compound, space group, theory, result
Er1 In1 Sc1, P6₃/mmc, DFT (r2SCAN), shear modulus G 41 GPa; elastic modulus (E) 102 GPa
Ag4 Al9 Sr1, I4/mcm, DFT (r2SCAN), Vzz at the Sr nucleus 0.92 ×10²¹ V/m²; strontium electric field gradient (EFG) asymmetry parameter 0.00; absolute value of eQV_zz/h at the strontium nucleus 6.81 MHz; position of the highest-frequency peak in the strontium NQR spectrum 1.14 MHz; Vzz at the Ag nucleus -3.73 ×10²¹ V/m²; silver electric field gradient (EFG) asymmetry parameter 0.76
Co4 Nb3 Zn1, R-3m, r²SCAN+rVV10, electronic density of states near the Fermi level (within about 0.2 eV) 0.460 states/eV per atom; spin polarization near the Fermi level 88.85 %; largest local spin magnetic moment μ_spin 1.522 Bohr magnetons
C1 Co1 Lu1, P4/nmm, DFT (r2SCAN), net spin moment 0.7 μB per atom